Calculated properties

Q: What does PET-OMat-S (machine-learned potential) give for RbTlPtI6 (F-43m)?
A: The unit cell volume (Z = 4) is 1481 Å³ and the volume per atom is 41.14 Å³.

Task: estimate the r2SCAN+rVV10 result for YScI4 (P2/m).
Answer: volume of the unit cell 208.7 Å³ and number of atoms in the cell 6

Task: estimate the r2SCAN+D4 result for CrB (Cmcm).
Answer: conventional cell volume (Z = 4) 65.44 Å³

Task: estimate the HSE06 result for Sc2SiGe (Amm2).
Answer: volume of the unit cell 147.8 Å³ and number of formula units Z 2

Task: estimate the PBEsol result for RbPN2 (Fd-3m).
Answer: unit cell volume (Z = 8) 420.6 Å³ and volume per atom 13.14 Å³

Q: What does r²SCAN give for CeRhIn5 (P4/mmm)?
A: The unit cell volume (7 atoms) is 165.6 Å³.

Q: What does PET-OMat-S (machine-learned potential) give for Ge-IV?
A: The unit cell volume (16 atoms) is 348.8 Å³.

Task: estimate the r²SCAN result for CSi11 (C2).
Answer: unit cell volume (24 atoms) 434.1 Å³

Task: estimate the PET-OMat-S (machine-learned potential) result for MgSc3Fe2 (P4/mmm).
Answer: volume of the conventional unit cell (Z = 1) 108.4 Å³

Task: estimate the PET-OMAD-S (machine-learned potential) result for C14 TiZn2.
Answer: unit-cell volume 172.2 Å³ and number of atoms in the cell 12

Task: estimate the PBE result for LiBa2OsO6 (Fm-3m).
Answer: conventional cell volume 543.2 Å³ and number of formula units Z 4

Task: estimate the WC result for ZrRuGa (P-62m).
Answer: unit cell volume 146.0 Å³, number of formula units Z 3 and volume per atom 16.22 Å³

Q: What does MACE-MPA-0 (machine-learned potential) give for TaNbMoAl (P4mm)?
A: The cell volume V (Z = 1) is 67.35 Å³.

Q: What does PBE give for Nd5Ni6In11 (Cmmm)?
A: The unit cell volume is 952.6 Å³, the number of atoms in the cell is 44 and the volume per atom is 21.65 Å³.

Task: estimate the r²SCAN result for Ba4La2Cu5TiO14 (P4/mmm).
Answer: unit cell volume (26 atoms) 367.1 Å³

Task: estimate the SOGGA result for LaFe2In2B (P4/mmm).
Answer: conventional cell volume (Z = 1) 99.34 Å³ and volume per atom 16.56 Å³

Task: estimate the LDA result for NaGeP (P3m1).
Answer: cell volume (3 atoms) 61.99 Å³

Task: estimate the r2SCAN+rVV10 result for BaAgCuCl5 (C2/c).
Answer: unit cell volume (32 atoms) 826.6 Å³

Q: What does PBE give for WPdSi (I4mm)?
A: The unit cell volume (6 atoms) is 86.92 Å³ and the volume per atom is 14.49 Å³.

Q: What does PBEsol give for CeAu2Ge2 (Fmmm)?
A: The cell volume (20 atoms) is 398.5 Å³ and the volume per atom is 19.92 Å³.

Q: What does MACE-MPA-0 (machine-learned potential) give for TaPt3 (Pm-3m)?
A: The volume of the unit cell (4 atoms) is 63.45 Å³ and the volume per atom is 15.86 Å³.

Task: estimate the PET-OMat-S (machine-learned potential) result for Sc8Hf2Zr (P-1).
Answer: unit-cell volume (Z = 1) 262.7 Å³

Task: estimate the PBEsol result for CrNbN2 (Cm).
Answer: unit cell volume 76.52 Å³, number of atoms in the cell 8 and volume per atom 9.565 Å³

Task: estimate the r²SCAN result for Ga5AlP4Sb2 (P3m1).
Answer: unit-cell volume (Z = 1) 276.0 Å³